Simulation summary

Q: What does CHGNet 0.3.0 (machine-learned potential) give for Au5Ba (P6/mmm)?
A: The cell volume V is 139.0 Å³ and the number of formula units Z is 1.

Q: What does r²SCAN give for Al5B12 (P6/mmm)?
A: The volume of the conventional unit cell (17 atoms) is 148.1 Å³.

Q: What does PET-OMat-S (machine-learned potential) give for Cr5V3 (P4/mmm)?
A: The cell volume (Z = 1) is 97.12 Å³.

Task: estimate the GGA-PBEsol result for Mg2LiNS (P4/mmm).
Answer: volume of the conventional unit cell (Z = 1) 66.63 Å³

Task: estimate the r²SCAN result for Ag4Ni4Ge (I4/mmm).
Answer: unit-cell volume (Z = 2) 254.8 Å³

Q: What does GGA-PBEsol give for CuO (P42/mmc)?
A: The cell volume (4 atoms) is 42.79 Å³.

Task: estimate the PET-MAD-S 1.6 (machine-learned potential) result for Ca6STeSe4 (C2/m).
Answer: conventional cell volume 641.0 Å³ and number of formula units Z 2

Task: estimate the GGA-PBEsol result for Ca2AgO3 (C2/m).
Answer: volume of the unit cell (12 atoms) 159.4 Å³

Task: estimate the HSE result for Nb5Sb (Cmmm).
Answer: unit cell volume 219.1 Å³ and number of formula units Z 2

Q: What does r2SCAN+rVV10 give for LaSrAsTe (R3m)?
A: The volume of the conventional unit cell (hexagonal axes, 12 atoms) is 396.8 Å³.

Task: estimate the GGA-PBEsol result for Co2NiSe4 (Fd-3m).
Answer: unit cell volume 918.3 Å³ and number of formula units Z 8

Q: What does r2SCAN+rVV10 give for GaTi2VO8 (Pmma)?
A: The unit cell volume (Z = 2) is 244.8 Å³.

Q: What does r2SCAN0 give for half-Heusler HfCoSb (F-43m)?
A: The unit cell volume is 214.4 Å³ and the number of formula units Z is 4.

Q: What does r2SCAN+U give for TiSi5O12 (P2)?
A: The cell volume is 242.6 Å³ and the number of atoms in the cell is 18.

Task: estimate the r²SCAN result for niobium oxyphosphate (P4/n).
Answer: unit cell volume (Z = 2) 169.1 Å³ and volume per atom 12.08 Å³

Q: What does HSE give for RhFeO4 (I41md)?
A: The unit cell volume (Z = 4) is 226.3 Å³ and the volume per atom is 9.428 Å³.

Task: estimate the GGA-PBEsol result for SnPbSeTe (P2/m).
Answer: cell volume V (Z = 2) 239.8 Å³ and volume per atom 29.97 Å³

Q: What does HSE give for Pd2VHf2 (I4/mmm)?
A: The unit cell volume is 177.8 Å³ and the number of formula units Z is 2.

Task: estimate the GGA-PBEsol result for Fr2SeS2 (Cmc21).
Answer: unit cell volume 699.2 Å³ and number of formula units Z 4

Q: What does PBE+D3(BJ) give for InGa3Se4 (Cm)?
A: The conventional cell volume is 410.8 Å³ and the number of atoms in the cell is 16.

Q: What does r²SCAN give for AlHo2Si2 (Immm)?
A: The unit cell volume (Z = 2) is 199.0 Å³ and the volume per atom is 19.90 Å³.

Q: What does r²SCAN give for AuCaGe (P-6m2)?
A: The unit cell volume is 127.0 Å³ and the number of formula units Z is 2.

Q: What does GGA-PBEsol give for TaNb (R-3m)?
A: The volume of the unit cell (hexagonal axes, 18 atoms) is 325.7 Å³ and the volume per atom is 18.10 Å³.

Task: estimate the LAK result for ZnCsP (P-6m2).
Answer: unit cell volume (3 atoms) 88.40 Å³ and volume per atom 29.47 Å³